Calculated properties

Pt$_2$Se$_5$TeV (Cm, no. 8) / PBEsol / mean distance between the vanadium site and the 6 closest atoms: 2.527 Å